With DFT (r2SCAN), we obtain for Sc6BC (space group P2/m) (+0.8% biaxial strain in the (001) plane) a maximum distance from B to its first-shell neighbors of 2.410 Å and a strain perpendicular to the (001) plane of -0.327 %.